Simulation summary

As measured, YCo3 (R-3m) has a saturation moment per atom of 0.38 μB (crystalline, average Co moment). Within DFT-PBEsol, YCo3 [R-3m] is found to have a net moment of 0.85 μB per atom.
Within DFT-r2SCAN, Sr6Zn2Bi [Immm] is found to have a net moment of 0.00 μB per atom.
BaThO3 [R-3c] was studied in DFT-r2SCAN, where its net moment equals 0.00 μB per atom.
Within DFT-r2SCAN, NbV2Sn [P4/mmm] is found to have a net moment of 0.00 μB per atom.
Within DFT-r2SCAN, Hf2Cr3Si [P6_3/mmc] is found to have a net moment of 0.00 μB per atom.
Within DFT-r2SCAN, Zr2Co5ZnB2 [P4/mbm] is found to have a net moment of 0.00 μB per atom.
Within DFT-r2SCAN, LiSrSb [Pnma] is found to have a net moment of 0.00 μB per atom.
rutile vanadium dioxide [P4_2/mnm] was studied in PBEsol+SOC, where its net moment equals 0.33 μB per atom.
LaCuSiTe4 [P2/c] was studied in r²SCAN+rVV10, where its net moment equals 0.00 μB per atom.
MnPt3Zn2 [P4/mmm] was studied in DFT-r2SCAN, where its net moment equals 0.00 μB per atom.
Zn3HfS5 [P-6m2] was studied in r²SCAN+rVV10, where its net moment equals 0.00 μB per atom.
Within DFT-r2SCAN, Li29Zn2O(CN2)15(NH2) [Cm] is found to have a net moment of 0.00 μB per atom.
Within MVS, CrCu7 [Fm-3m] is found to have a net moment of 0.53 μB per atom.
As measured, ZrZn2 (Fd-3m) has a saturation moment per atom of 0.04 μB (magnetization measurement). Within vdW-DF2, MgCu2-type ZrZn2 is found to have a net moment of 0.27 μB per atom.
Ba4Pd [I4/mmm] was studied in r²SCAN+rVV10, where its net moment equals 0.00 μB per atom.
Rb2Ac2USe6 [C2/m] was studied in r²SCAN+rVV10, where its net moment equals 0.00 μB per atom.
Within DFT-r2SCAN, NiCu3 [Cmmm] is found to have a net moment of 0.00 μB per atom.
Ba6CoNi2Ge3 [Cm] was studied in DFT-r2SCAN, where its net moment equals 0.23 μB per atom.
Within r²SCAN+rVV10, VS2Br2 [P-1] is found to have a net moment of 0.00 μB per atom.
SbO(AsO4) [C2/c] was studied in r²SCAN+rVV10, where its net moment equals 0.00 μB per atom.
Within DFT-r2SCAN, dimanganese arsenide [P4/nmm] (remark: the magnetic order is undecided) is found to have a net moment of 0.00 μB per atom.
Within DFT-HSE06, Ag3Cu3P2S8 [P1] is found to have a net moment of 0.00 μB per atom.
Be7Si2O11 [Pna2_1] was studied in DFT-r2SCAN, where its net moment equals 0.00 μB per atom.
Sr2AgHg2V3O12 [I41/acd] was studied in DFT-r2SCAN, where its net moment equals 0.00 μB per atom.
Within PBEsol+U+SOC, CeIrSi3 [I4mm] (remark: doubtful) is found to have a net moment of 0.03 μB per atom.
FeMgSe [P-3m1] was studied in HSE06+D3(BJ), where its net moment equals 1.00 μB per atom.
KCu3F8 [C2/m] was studied in DFT-r2SCAN, where its net moment equals 0.00 μB per atom.
Within DFT-HSE06, LiFeGeO4 [Imma] is found to have a net moment of 0.71 μB per atom.
CsUAuTe3 [Cmcm] (+1.2% biaxial strain in the (010) plane) was studied in DFT (LDA), where its net moment equals 0.33 μB per atom.
Within r²SCAN+rVV10, CsC7Bi3 [P-6] is found to have a net moment of 0.00 μB per atom.
Within r²SCAN+U, MnFeIn2O6 [P-6m2] is found to have a net moment of 0.00 μB per atom.
the Fe3Pt2Ni (110) surface [P4/mmm] (7.5 Å film) was studied in DFT (LDA), where its net moment equals 1.66 μB per atom.